| Crystal | Space group | Theory | Result |
|---|---|---|---|
| ZnB₄Sn | Pmmm | GGA-PBEsol | unit-cell volume 62.80 Å³; number of atoms in the cell 6 |
| InBi | Fm-3m | SevenNet-l3i5 (machine-learned potential) | conventional cell volume 251.1 Å³; number of formula units Z 4 |